DFT-r2SCAN gives orthorhombic Sc2ZrAl3 intermetallic (space group Imma) an average Bader volume of Sc of 12.7 Å3, an average Bader volume of Zr of 18.1 Å3 and an average Bader volume of Al of 24.0 Å3. r2SCAN+rVV10 predicts that C16H18ClNO3 (space group P21) has an average Bader volume of C of 10.1 Å3, an average Bader volume of H of 5.6 Å3, an average Bader volume of O of 16.0 Å3, an average Bader volume of N of 13.3 Å3 and an average Bader volume of Cl of 32.5 Å3. DFT-r2SCAN predicts that orthorhombic Ba2Ag5GaAl4 intermetallic (space group Amm2) has an average Bader volume of Ba of 28.4 Å3, an average Bader volume of Ag of 26.8 Å3, an average Bader volume of Ga of 22.6 Å3 and an average Bader volume of Al of 12.9 Å3. DFT-r2SCAN gives La2PtZn3Ge4 (space group P-4m2) an average Bader volume of La of 22.3 Å3, an average Bader volume of Pt of 23.3 Å3, an average Bader volume of Zn of 15.1 Å3 and an average Bader volume of Ge of 20.6 Å3. DFT-r2SCAN predicts that orthorhombic CuAlTeS (space group I212121) has an average Bader volume of Cu of 15.4 Å3, an average Bader volume of Al of 6.7 Å3, an average Bader volume of Te of 39.3 Å3 and an average Bader volume of S of 29.0 Å3. DFT-r2SCAN predicts that orthorhombic barium zinc silicide (BaZnSi2) (space group Pnma) has an average Bader volume of Ba of 25.7 Å3, an average Bader volume of Zn of 17.6 Å3 and an average Bader volume of Si of 23.5 Å3. DFT-r2SCAN predicts that tetragonal barium hafnium niobium oxide (Ba4HfNb9O18) (space group P4/mmm) has an average Bader volume of Ba of 21.9 Å3, an average Bader volume of Hf of 9.8 Å3, an average Bader volume of Nb of 12.2 Å3 and an average Bader volume of O of 12.4 Å3. DFT-r2SCAN predicts that monoclinic sodium lithium palladium fluoride (NaLiPdF5) (space group C2/c) has an average Bader volume of Na of 9.5 Å3, an average Bader volume of Li of 3.0 Å3, an average Bader volume of Pd of 12.2 Å3 and an average Bader volume of F of 16.4 Å3.